crystal, space group, case, method, remark, result
TiC0.233N0.767, Fm-3m, random alloy, r²SCAN, -, energy of mixing -22.1 meV atom⁻¹; ΔH_mix/[x(1 − x)] -0.247 eV per shared site; ρ 5.30 g/cm3; volume in excess of the Vegard's law prediction 0.0 %
Nb3Te0.5Sn0.5, Pm-3n, random alloy, r²SCAN, -, energy of mixing -37.1 meV atom⁻¹; ΔH_mix/[x(1 − x)] -0.594 eV per shared site; net spin moment ms 0.00 Bohr magnetons per atom; ρ 9.05 g/cm3; volume in excess of the Vegard's law prediction -0.2 %
Ba2Ta7.5Nb7.5O32, R-3, random alloy, r²SCAN, -, energy of mixing -5.0 meV atom⁻¹; ΔH_mix/[x(1 − x)] -0.065 eV per shared site; net spin moment ms 0.02 Bohr magnetons per atom; ρ 7.52 g/cm3; volume in excess of the Vegard's law prediction 0.2 %
LaxY1−xAgSb2 (x = 0.5), P4/nmm, statistically disordered mixed crystal, r2SCAN+rVV10, -, energy of mixing 5.4 meV atom⁻¹; ΔH_mix/[x(1 − x)] 0.086 eV per shared site; ρ 7.63 g/cm3; volume in excess of the Vegard's law prediction 0.1 %
ZrGeSi, Cmcm, random alloy, r²SCAN, -, energy of mixing 10.5 meV atom⁻¹; ΔH_mix/[x(1 − x)] 0.063 eV per shared site; ρ 6.07 g/cm3; volume in excess of the Vegard's law prediction 0.1 %
Gd2MoTiO7, I41/a, statistically disordered mixed crystal, r2SCAN+U, -, energy of mixing 6.5 meV atom⁻¹; ΔH_mix/[x(1 − x)] 0.144 eV per shared site; ρ 6.96 g/cm3; volume in excess of the Vegard's law prediction 0.1 %
In2V0.25Ti0.75O5, Pnma, statistically disordered mixed crystal, r2SCAN+U, -, energy of mixing 0.1 meV atom⁻¹; ΔH_mix/[x(1 − x)] 0.002 eV per shared site; net spin moment ms 0.03 Bohr magnetons per atom; ρ 6.27 g/cm3; volume in excess of the Vegard's law prediction 0.0 %
Ti(Te1−xSex)2 (x = 0.762), P-3m1, statistically disordered mixed crystal, r2SCAN+rVV10, -, energy of mixing 7.3 meV atom⁻¹; ΔH_mix/[x(1 − x)] 0.060 eV per shared site; ρ 5.38 g/cm3; volume in excess of the Vegard's law prediction 1.3 %
GexPb1−xSe (x = 0.875), Pnma, statistically disordered mixed crystal, r2SCAN+rVV10, -, energy of mixing 8.8 meV atom⁻¹; ΔH_mix/[x(1 − x)] 0.161 eV per shared site; ρ 5.72 g/cm3; volume in excess of the Vegard's law prediction 0.6 %
CrxNi1−xB (x = 0.75), Cmcm, statistically disordered mixed crystal, r²SCAN, -, energy of mixing 44.6 meV atom⁻¹; ΔH_mix/[x(1 − x)] 0.476 eV per shared site; ρ 6.48 g/cm3; volume in excess of the Vegard's law prediction 1.0 %
HfxZr1−xS2 (x = 0.886), P-3m1, statistically disordered mixed crystal, r2SCAN+rVV10, -, energy of mixing 0.2 meV atom⁻¹; ΔH_mix/[x(1 − x)] 0.007 eV per shared site; ρ 5.75 g/cm3; volume in excess of the Vegard's law prediction -0.1 %
CuAl0.25In0.75S2, I-42d, random alloy, r²SCAN, -, energy of mixing 7.3 meV atom⁻¹; ΔH_mix/[x(1 − x)] 0.155 eV per shared site; ρ 4.47 g/cm3; volume in excess of the Vegard's law prediction 0.0 %
CuxAg1−xGaSe2 (x = 0.375), I-42d, statistically disordered mixed crystal, r²SCAN, -, energy of mixing 8.7 meV atom⁻¹; ΔH_mix/[x(1 − x)] 0.148 eV per shared site; ρ 5.59 g/cm3; volume in excess of the Vegard's law prediction -0.1 %
Mo3Se3Te, R-3, statistically disordered mixed crystal, r²SCAN, -, energy of mixing 9.5 meV atom⁻¹; ΔH_mix/[x(1 − x)] 0.088 eV per shared site; ρ 6.65 g/cm3; volume in excess of the Vegard's law prediction 0.3 %
HfxMo1−xS2 (x = 0.952), P-3m1, statistically disordered mixed crystal, r2SCAN+rVV10, -, energy of mixing 11.4 meV atom⁻¹; ΔH_mix/[x(1 − x)] 0.757 eV per shared site; net spin moment ms 0.03 Bohr magnetons per atom; ρ 5.95 g/cm3; volume in excess of the Vegard's law prediction 0.3 %
TaxNb1−xON (x = 0.75), P21/c, statistically disordered mixed crystal, r²SCAN, -, energy of mixing 0.1 meV atom⁻¹; ΔH_mix/[x(1 − x)] 0.001 eV per shared site; ρ 9.79 g/cm3; volume in excess of the Vegard's law prediction 0.0 %
Cu2CdSn0.083Ge0.917Se4, I-42m, random alloy, r²SCAN, -, energy of mixing 0.7 meV atom⁻¹; ΔH_mix/[x(1 − x)] 0.071 eV per shared site; ρ 5.65 g/cm3; volume in excess of the Vegard's law prediction 0.0 %
Ba3V0.7Nb1.3O8, R-3m, random alloy, r²SCAN, -, energy of mixing 2.6 meV atom⁻¹; ΔH_mix/[x(1 − x)] 0.075 eV per shared site; ρ 5.27 g/cm3; volume in excess of the Vegard's law prediction -0.1 %
(ScxIn1−x)2Ge2O7 (x = 0.35), C2/m, statistically disordered mixed crystal, r²SCAN, "The cell didn't keep the structure that is given, since the atoms of one kind of site moved 0.09 Å together, so its values are those of a distorted form", energy of mixing 0.4 meV atom⁻¹; ΔH_mix/[x(1 − x)] 0.011 eV per shared site; ρ 5.17 g/cm3; volume in excess of the Vegard's law prediction -0.1 %
Sr2V0.875Sn0.125O4, I4/mmm, statistically disordered mixed crystal, r2SCAN+U, -, energy of mixing 3.6 meV atom⁻¹; ΔH_mix/[x(1 − x)] 0.229 eV per shared site; net spin moment ms 0.00 Bohr magnetons per atom; ρ 5.23 g/cm3; volume in excess of the Vegard's law prediction 0.1 %
CuAlxSc1−xO2 (x = 0.367), P63/mmc, statistically disordered mixed crystal, r²SCAN, -, energy of mixing 39.9 meV atom⁻¹; ΔH_mix/[x(1 − x)] 0.688 eV per shared site; ρ 4.77 g/cm3; volume in excess of the Vegard's law prediction 0.1 %
BxAl1−xAs (x = 0.969), F-43m, statistically disordered mixed crystal, r²SCAN, -, energy of mixing 28.7 meV atom⁻¹; ΔH_mix/[x(1 − x)] 1.927 eV per shared site; ρ 5.13 g/cm3; volume in excess of the Vegard's law prediction 0.1 %
Ni0.75Ag2.25Pt, Pm-3m, statistically disordered mixed crystal, r²SCAN, -, energy of mixing 112.6 meV atom⁻¹; ΔH_mix/[x(1 − x)] 0.801 eV per shared site; net spin moment ms 0.20 Bohr magnetons per atom; ρ 12.82 g/cm3; volume in excess of the Vegard's law prediction 1.7 %
LaLuO3, Ia-3, random alloy, r²SCAN, -, energy of mixing 42.5 meV atom⁻¹; ΔH_mix/[x(1 − x)] 0.425 eV per shared site; ρ 7.51 g/cm3; volume in excess of the Vegard's law prediction -0.3 %
LaCu0.25Rh0.75Ge2, Cmcm, random alloy, r²SCAN, -, energy of mixing -1.4 meV atom⁻¹; ΔH_mix/[x(1 − x)] -0.031 eV per shared site; ρ 7.63 g/cm3; volume in excess of the Vegard's law prediction -0.1 %
Ba2LaRu0.75Bi0.25O6, P-1, random alloy, r²SCAN, -, energy of mixing 4.4 meV atom⁻¹; ΔH_mix/[x(1 − x)] 0.232 eV per shared site; ρ 6.62 g/cm3; volume in excess of the Vegard's law prediction -0.1 %
Cu0.875Ag0.125AlSe2, I-42d, random alloy, r²SCAN, -, energy of mixing 4.7 meV atom⁻¹; ΔH_mix/[x(1 − x)] 0.171 eV per shared site; ρ 4.80 g/cm3; volume in excess of the Vegard's law prediction -0.1 %
Mg0.75Cu0.25O, Fm-3m, random alloy, r²SCAN, -, energy of mixing 13.8 meV atom⁻¹; ΔH_mix/[x(1 − x)] 0.147 eV per shared site; ρ 4.44 g/cm3
La2Sn1.5Zr0.5O7, Fd-3m, statistically disordered mixed crystal, r²SCAN, -, energy of mixing 1.4 meV atom⁻¹; ΔH_mix/[x(1 − x)] 0.040 eV per shared site; ρ 6.56 g/cm3; volume in excess of the Vegard's law prediction 0.0 %
YNbxTa1−xO4 (x = 0.1), C2/c, statistically disordered mixed crystal, r²SCAN, -, energy of mixing 0.1 meV atom⁻¹; ΔH_mix/[x(1 − x)] 0.006 eV per shared site; ρ 7.34 g/cm3; volume in excess of the Vegard's law prediction 0.0 %
Cu2ZnGe0.875Sn0.125S4, I-42m, random alloy, r²SCAN, -, energy of mixing 1.3 meV atom⁻¹; ΔH_mix/[x(1 − x)] 0.097 eV per shared site; ρ 4.44 g/cm3; volume in excess of the Vegard's law prediction 0.0 %
Ta5Si0.75Ge2.25, I4/mcm, statistically disordered mixed crystal, r²SCAN, -, energy of mixing 2.2 meV atom⁻¹; ΔH_mix/[x(1 − x)] 0.032 eV per shared site; ρ 13.85 g/cm3; volume in excess of the Vegard's law prediction 0.0 %